When ZnPdPt2O6 [Cmmm] is calculated with r²SCAN, the mean longitudinal polar phonon is 33 meV.
When LiTlHPO3 [No. 5] is calculated with r2SCAN+rVV10 and r2SCAN, the mean longitudinal polar phonon is 33 meV.